Simulation summary

Crystal & Symmetry & Case & Theory & Remark & Result \\
\hline
ordered Y$_{2}$Ge$_{0.25}$Si$_{0.75}$Se & R$\bar{3}$m, #166 & - & r²SCAN & - & resistivity times mean free path along worst axis 87.9 ×10⁻¹⁶ Ω m² \\
Ti6Pd5Pt & Cmmm & - & r²SCAN & - & states at the Fermi level 0.78 per eV per atom \\
Al$_{2}$AuTi$_{3}$ & Cmmm, #65 & - & r²SCAN & - & plasma frequency 3.32 eV; rms Fermi velocity 3.53 ×10⁵ m/s; resistivity times mean free path 17.9 ×10⁻¹⁶ Ω m²; lowest plasma frequency 1.87 eV; highest plasma frequency 4.18 eV; resistivity times mean free path along best axis 11.2 ×10⁻¹⁶ Ω m² \\
Fe$_{7}$Hf$_{2}$ & C2/m, #12 & - & r2SCAN+DMFT at 600 K with a fixed double counting & - & magnetic ions' share of the states at the poorer edge of the gap by DMFT, taken as 0 if there is no gap or a wide band sets it 0.00 %; mean lasting moment of the Fe atoms by DMFT 1.09 μB \\
Pb$_{3}$BaTe$_{4}$ & Cmmm, #65 & - & r2SCAN+rVV10 & - & energy above hull 29 meV/atom; cohesive energy 3.56 eV/atom; density 7.23 g/cm³; formation energy with spin-orbit coupling -0.793 eV/atom \\
GaKH$_{2}$ & Cmcm, #63 & - & r²SCAN & - & quadrupole coupling size (Ga) 17.7 MHz; highest NQR line (Ga) 9.00 MHz; field gradient Vzz (H) 0.81 ×10²¹ V/m²; field gradient's asymmetry (H) 0.01; quadrupole coupling size (H) 0.056 MHz; highest NQR line (H) 0.042 MHz \\
WTeO6 & R-3 & at 600 K & r²SCAN & - & lattice thermal conductivity within one 100 nm grain (a) 9.0 W/(m K); lattice thermal conductivity within one 100 nm grain (b) 9.0 W/(m K); lattice thermal conductivity within one 100 nm grain (c) 11 W/(m K) \\
LiFe(SO4)F & C2/c & - & r2SCAN+U & - & largest atomic moment 3.40 μB; magnetisation 0.00 T; lead of parallel spins over the best other order -2 meV per magnetic atom \\
RuLiCs$_{2}$I$_{6}$ & P$\bar{3}$m1, #164 & - & r2SCAN+rVV10 & - & electron density of states mass 6.9 m_e; effective density of conduction states at 300 K 4.6e+20 per cm³; distance to the next conduction band of its spin 0.76 eV; hole mass 5.4 m_e; hole density of states mass 5.9 m_e; effective density of valence states at 300 K 3.6e+20 per cm³ \\
HfIrPdIn & F-43m & - & HSE12s+SOC & - & volume 17.2 Å³/atom \\
TiNbNi14 & P4/mmm & - & r2SCAN+SOC & - & spin magnetisation 0.36 T \\
UFr$_{2}$S$_{4}$ & I4/mmm, #139 & - & r2SCAN+rVV10 & - & volume 33.9 Å³/atom \\
La4CoZn3 & P4/mmm & - & r²SCAN & - & width of hyperbolic range 0.00 eV; mean interband ε2 from 800 to 2500 nm 36 \\
IrRh$_{5}$Ti$_{2}$ & Amm2, #38 & - & r²SCAN & - & states at Fermi level with spin-orbit coupling 0.74 per eV per atom; cohesive energy with spin-orbit coupling 5.91 eV/atom \\
IrCdAsO$_{6}$ & P$\bar{3}$1c, #163 & - & r²SCAN & - & mean Bader basin volume (Cd) 14.4 Å³; mean Bader basin volume (Ir) 11.6 Å³; mean Bader basin volume (As) 6.1 Å³; mean Bader basin volume (O) 12.2 Å³ \\
ZnLiPO$_{4}$ & Cc, #9 & - & revPBE & - & electronic permittivity 2.63 \\
melt-quenched amorphous germanium-tellurium-selenium (6 at.% Ge, 34 at.% Te and 60 at.% Se) & - & - & r2SCAN+rVV10 & a learned potential made the glass & mean Born charge (Ge) 2.58 e; mean Born charge (Se) -0.78 e; mean Born charge (Te) 0.92 e \\
CuRh$_{2}$V & P4/mmm, #123 & - & r²SCAN & - & magnetisation 0.062 T; spin polarisation at Fermi level 55 % \\
In2GeTe4 & I-4 & - & HSE06+SOC & - & undoped Seebeck coefficient (600 K) -176 μV/K; undoped Seebeck coefficient (900 K) -104 μV/K \\
C8H8CuN4NaO2Se4 & P21/c & - & r2SCAN+rVV10 & - & electron mass within layers 18 m_e; electron density of states mass 10 m_e; effective density of conduction states at 300 K 8.4e+20 per cm³; distance to the next conduction band 0.00 eV; hole mass 1.7 m_e; hole mass within layers 1.9 m_e \\
ScAsO$_{4}$ & Cmcm, #63 & - & PBEsol & - & hole mass (harmonic mean over directions) 2.531 m_e; shear modulus (Hill average) 47.45 GPa; Young's modulus (Hill average) 119.2 GPa; highest zone-centre vibration of the computed cell 898.0 cm⁻¹; Poisson's ratio (Hill average) 0.256; longitudinal speed of sound in a polycrystal 6.030 km/s \\
Y2ScInC & P4/mmm & - & r²SCAN & - & states at the Fermi level 0.096 per eV per atom \\
spinel Rh$_{2}$FeS$_{4}$(111) slab & - & a half-occupied layer of Rh termination above S, from the bulk band edges & r²SCAN & - & surface electron affinity 5.53 eV \\
SnRu$_{3}$Nb$_{2}$ & Cmmm, #65 & - & r²SCAN & - & absorption of a small sphere in water (400 to 700 nm) 7.4 μm²/μm³; absorption of a small sphere in water (700 to 1350 nm) 3.4 μm²/μm³ \\
Hf$_{6}$Rb$_{2}$O$_{13}$ & C2/m, #12 & - & r²SCAN & - & volume 15.5 Å³/atom \\
Pt$_{2}$Pd$_{2}$Mg$_{3}$ & C2/m, #12 & - & r²SCAN & - & unscreened plasma energy of free electrons 5.64 eV; least unscreened plasma energy over polarisations 5.56 eV; plasmonic quality −ε1/ε2 at 633 nm 0.55; sunlight absorbed by an opaque piece 33 %; daylight through a 10 nm film 34 %; width of hyperbolic range 0.00 eV \\
B2 AuHo(111) slab & - & Ho termination above Au & r²SCAN & - & work function 2.61 eV \\
AuBS$_{2}$ & C2/c, #15 & - & r2SCAN+rVV10 & - & quadrupole coupling size (S) 19.1 MHz; highest NQR line (S) 9.57 MHz \\
SrS$_{2}$ & I4/mcm, #140 & F incorporated on the S sublattice, in the growth regime where the defect forms most readily & r2SCAN with HSE06 band edges & further charges may be stable & formation energy with Fermi level at valence band top (charge 0) 1.90 eV; formation energy with Fermi level at valence band top (charge -1) 2.21 eV \\
AlInZn$_{3}$O$_{6}$ & R3m, #160 & - & r2SCAN shifted to the HSE06 gap & - & refractive index at long wavelengths 1.87; electronic permittivity 3.51; refractive index at 589 nm 1.92; birefringence at long wavelengths 0.010; birefringence at 589 nm 0.011; Abbe number 24 \\
TiEuO$_{3}$Cl & C2/m, #12 & calculated at 600 K & r²SCAN & - & lattice thermal conductivity (a) 2.1 W/(m K); lattice thermal conductivity (b) 2.9 W/(m K); lattice thermal conductivity (c) 1.2 W/(m K) \\
Cu$_{2}$RuY$_{8}$(100) slab & C2/m, #12 & film thickness 8.1 Å & HISS & - & calculated band gap 0.00 eV \\